First-principles data

r2SCAN run on tetragonal FrBe4As3 (space group P4/mmm, no. 123) finished: m_h* (ab plane) = 0.26 m0, effective hole mass along the crystallographic c axis = 3.2 m0
r2SCAN+rVV10 shifted to the HSE06 gap run on monoclinic sulphuric acid (space group C2/c, no. 15) finished: index of refraction along c at a wavelength of 589 nm = 1.50, n_b(589 nm) = 1.52, refractive index along a* (λ = 589 nm) = 1.61
r2SCAN run on monoclinic zinc tungsten oxide, neutral tungsten vacancy, in the tungsten-rich limit finished: net moment change = 0.0 μB
AMSET (on r2SCAN's bands) run on tetragonal Rb2MgH4 (space group I4/mmm, no. 139), wavelength: 248, thickness: 2000, diameter: 50, bias: 3, gap: HSE06, bands: semilocal finished: electron drift mobility in the photodiode = 268.4 cm² V⁻¹ s⁻¹, μ_h (photodiode) = 27.2 cm² V⁻¹ s⁻¹